Simulation summary

compound	space group	system	functional	remark	result
C$_6$H$_8$Cl$_2$N$_2$Pt	P2/c, No. 13	-	r²SCAN+rVV10	-	electron mass (at 4° from the normal to the bc plane) 0.76 m_e; electron mass (along b) 4.8 m_e; electron mass (at 4° from c) 6.5 m_e
Ac$_5$Bi$_2$O$_{10}$Cl	C2/m, No. 12	-	DFT (r2SCAN)	-	electron density of states mass 1.8 m_e; effective density of conduction states at 300 K 6.3e+19 per cm³; distance to the next conduction band 0.91 eV; hole mass 2.9 m_e; hole density of states mass 4.8 m_e; effective density of valence states at 300 K 2.6e+20 per cm³
RbBiMgTe$_3$	P2$_1$/m, No. 11	-	r²SCAN+rVV10 shifted to the HSE06 gap	-	refractive index at 589 nm (at 12° from c) 3.09; refractive index at 589 nm (at 30° from a) 3.58; refractive index at 589 nm (along b) 4.08
Zn$_7$Ga$_5$	C2/m, No. 12	-	DFT (r2SCAN)	-	formation energy 0.09 eV per atom
Ti(0001) on LaScO3(001) (orthorhombic perovskite structure)	-	-	r²SCAN+rVV10	this method failed a lab check: a work of adhesion's change between two substrates	work of separation 2.40 J/m²; work of adhesion (at most twice the metal's surface energy) 2.40 J/m²; contact angle 90.2 degrees
AgCd$_2$AlTe$_4$	I$\bar{4}$2m, No. 121	Li$_\text{Cd}$, in the growth regime where the defect forms most readily	r²SCAN+rVV10 with HSE06 band edges	-	formation energy with Fermi level at valence band top (charge +1) 1.40 eV; formation energy with Fermi level at valence band top (charge 0) 0.86 eV; formation energy with Fermi level at valence band top (charge -1) 0.92 eV
Tl$_4$TeSe$_4$	C2/m, No. 12	-	r²SCAN+rVV10	-	interband ε2 (3 eV) 21; interband ε2 (5 eV) 5.6
Ti3TaC2N2	R-3m	-	DFT (r2SCAN)	-	colour CIELAB (L*) 64; colour CIELAB (a*) 9; colour CIELAB (b*) 6; colour CIELAB (C*) 11
Ga5P3As2	Cm	(010) surface, 3.9 Å film	DFT-PBEsol	-	surface ionization energy 5.43 eV
ceria (CeO2)	Fm-3m	O vacancy	r²SCAN with HSE06 band edges	further charges may be stable	zero phonon line (hole capture at charge +1) 2.98 eV; relaxation energy (hole capture at charge +1) 0.55 eV; mean phonon energy (hole capture at charge +1) 63 meV; lower bound on the Huang Rhys factor (hole capture at charge +1) 8.7; classical barrier to nonradiative capture (hole capture at charge +1) 2.70 eV; emission peak if radiative (hole capture at charge +1) 2.43 eV
Ca$_2$Ni$_3$AlSi$_4$	P$\bar{4}$m2, No. 115	-	DFT (r2SCAN)	-	colour CIELAB (L*) 72; colour CIELAB (a*) 5; colour CIELAB (b*) 7; colour CIELAB (C*) 9
Na3LaP2	P-3m1	-	DFT (r2SCAN)	-	electron effective mass 0.77 electron masses
Ba$_2$Sn	Pnma, No. 62	-	DFT (r2SCAN)	-	mean Bader charge (Ba) 1.11 e; mean Bader charge (Sn) -2.23 e
Ni2CuSb	Fm-3m	-	DFT (r2SCAN)	-	electrons per atom (filled shells, Ni 3d) 9.0; band centre from the Fermi level (filled shells, Ni 3d) -1.99 eV; electrons per atom (filled shells, Cu 3d) 9.8; band centre from the Fermi level (filled shells, Cu 3d) -3.14 eV; electrons per atom (filled shells, Sb 5s) 1.6; band centre from the Fermi level (filled shells, Sb 5s) -11.13 eV
CaLa2Ni2	P4/mbm	-	DFT (r2SCAN)	-	width of hyperbolic range 0.00 eV; mean interband ε2 from 800 to 2500 nm 39
KLi2AsSe4	I-42m	Ba on K's site	r²SCAN+rVV10 with HSE06 band edges	further charges may be stable	transition level above valence band (+1/0) 1.67 eV; transition level below conduction band (+1/0) 0.12 eV